{"formula": "amorphous ZrO₂–Cu₃Mg interface", "xc": "r²SCAN", "remark": "a learned potential made the glass", "vacuum work function of the separated metal slab [eV]": 3.575, "unrelaxed work of separation [J m-2]": 2.131}
{"formula": "largely disordered LuW on amorphous HfO2 with 7 O/nm² between them", "xc": "r²SCAN", "remark": "a learned potential made the glass", "vacuum work function of the separated metal slab [eV]": 3.615}
{"formula": "TiSi3 on amorphous HfO2", "xc": "r²SCAN", "remark": "a learned potential made the glass", "vacuum work function of the separated metal slab [eV]": 4.32, "unrelaxed work of separation [J m-2]": 1.82}
{"formula": "crystalline Ag3Ti on amorphous ZrO2 with 4.5 O/nm² between them", "xc": "r²SCAN", "remark": "a learned potential made the glass", "vacuum work function of the separated metal slab [eV]": 4.704, "unrelaxed work of separation [J m-2]": 3.230}
{"formula": "amorphous HfSiO₄–Zr₃Nb interface", "xc": "r²SCAN", "remark": "a learned potential made the glass", "vacuum work function of the separated metal slab [eV]": 3.286, "unrelaxed work of separation [J m-2]": 2.818}
{"formula": "amorphous Al₂O₃–Ti interface", "xc": "r²SCAN", "remark": "a learned potential made the glass", "vacuum work function of the separated metal slab [eV]": 3.601, "unrelaxed work of separation [J m-2]": 3.920}
{"formula": "amorphous Al₂O₃–Nb₃Fe interface", "xc": "r²SCAN", "remark": "a learned potential made the glass", "vacuum work function of the separated metal slab [eV]": 3.776, "unrelaxed work of separation [J m-2]": 2.798}
{"formula": "crystalline Ti3HfN4 on amorphous HfSiO4", "xc": "r²SCAN", "remark": "a learned potential made the glass", "vacuum work function of the separated metal slab [eV]": 2.644, "unrelaxed work of separation [J m-2]": 1.215}
{"formula": "amorphous HfO₂–crystalline HfZrC₂ interface", "xc": "r²SCAN", "remark": "a learned potential made the glass", "vacuum work function of the separated metal slab [eV]": 3.899, "unrelaxed work of separation [J m-2]": 2.117}
{"formula": "amorphous Al₂O₃–AgSr interface", "xc": "r²SCAN", "remark": "a learned potential made the glass", "vacuum work function of the separated metal slab [eV]": 2.527, "unrelaxed work of separation [J m-2]": 1.928}
{"formula": "amorphous Al₂O₃–AlIn interface", "xc": "r²SCAN", "remark": "a learned potential made the glass", "vacuum work function of the separated metal slab [eV]": 4.05, "unrelaxed work of separation [J m-2]": 1.05}
{"formula": "crystalline V3ScN4 on amorphous Al2O3", "xc": "r²SCAN", "remark": "a learned potential made the glass", "vacuum work function of the separated metal slab [eV]": 2.925, "unrelaxed work of separation [J m-2]": 1.319}
{"formula": "amorphous HfSiO₄–Sc interface", "xc": "r²SCAN", "remark": "a learned potential made the glass", "vacuum work function of the separated metal slab [eV]": 2.99, "unrelaxed work of separation [J m-2]": 3.91}
{"formula": "amorphous HfO₂–Be₃Ir interface", "xc": "r²SCAN", "remark": "a learned potential made the glass", "vacuum work function of the separated metal slab [eV]": 3.94, "unrelaxed work of separation [J m-2]": 3.76}
{"formula": "amorphous HfO₂–crystalline HfMoN₂ interface, interfacial oxygen 4.5 nm⁻²", "xc": "r²SCAN", "remark": "a learned potential made the glass", "vacuum work function of the separated metal slab [eV]": 5.893}
{"formula": "amorphous HfO₂–crystalline Al₃W interface, interfacial oxygen 4.5 nm⁻²", "xc": "r²SCAN", "remark": "a learned potential made the glass", "vacuum work function of the separated metal slab [eV]": 4.539, "unrelaxed work of separation [J m-2]": 2.712}
{"formula": "amorphous HfO₂–crystalline Nb₃TaC₄ interface, interfacial oxygen 7 nm⁻²", "xc": "r²SCAN", "remark": "a learned potential made the glass", "vacuum work function of the separated metal slab [eV]": 5.369}